HSE06 predicts that Bi2Be2O5 in C2/c has a volume of 12 Å³/atom. PBE gives B2 ZrOs (remark: without LO-TO splitting) a top optical phonon of 183 cm-1. r²SCAN+rVV10 with independent particles and HSE06's gap, where absorption reaches 1 per μm gives TlInCl2 in Pnma (gap: HSE06, wavelength: 450, thickness: 500) (remark: by direct transitions alone, 0.39 eV above the indirect gap) a photon energy at which absorption reaches 1 per μm of 2.53 eV. HSE06 gives BaHf(BO3)2 in R-3 a theoretical least direct gap of 6.60 eV. r2SCAN predicts that K4CdP2 in R-3m has a volume of 36 Å³/atom. r2SCAN predicts that CaMgTa2O6 in R3 has an energy of formation of -2.9 eV/atom. r²SCAN+rVV10 predicts that the (11-2) surface of TlPb2Br4Cl3 in C2/m has a surface energy of 0.3 J/m2. r²SCAN+rVV10 predicts that AgAlGeSe4 in I-4 has a theoretical band gap of 0.8 eV. Measurements on AgAlGeSe4 (phase not stated) find a band gap of 2.02 eV. PET-OMAD-S (machine-learned potential) gives rhombohedral elemental antimony (biaxially strained by -2% in the (0001) plane) an energy relative to the unstrained cell of 6.309 meV/atom and a mean in-plane stress, positive in tension of -1.589 GPa. r2SCAN gives potassium fluoride (KF) in Fm-3m a lowest optical vibration of 193 cm⁻¹ and a width of negative permittivity between 30 and 330 cm⁻¹ of 131 cm⁻¹. PBE+SOC gives ZB gallium monoarsenide (biaxially strained by +4.5% in the (001) plane) (remark: doubtful: the gap is so narrow that the bands may be crossed or inverted) a theoretical smallest direct gap of 0.073 eV. As measured, unstrained GaAs (cubic, F-43m) has a band gap of 1.4 eV (298 K). r2SCAN gives MoMnB2 in Pmc2_1 a volume of 10 Å³/atom. HSE06 gives Cu3Ga5As2Se6 in P-42m an energy of formation of -0.6 eV/atom. r2SCAN predicts that YPdIn in P-62m has a bulk modulus of 95 GPa. revPBE predicts that the (010) surface of Ta2As3P in Cm (10.0 Å film) has a work function of 4.4 eV. PET-OMAD-S (machine-learned potential) gives rock-salt ZrC in Fm-3m (at 8 GPa) a bulk modulus of 237 GPa. Experiment gives ZrC (rock salt, Fm-3m) at ambient pressure a bulk modulus of 223.1 GPa (single crystal, from stiffness constants).